Q: What does r2SCAN+rVV10 give for LiBaDyTe3 [Cmcm]?
A: The electron effective mass is 0.43 electron masses.

Task: estimate the HSE result for larnite (calcium orthosilicate) (temperature: 300).
Answer: lattice thermal conductivity along c at 300 K by the Boltzmann equation in HSE06 2.25 W/(m K)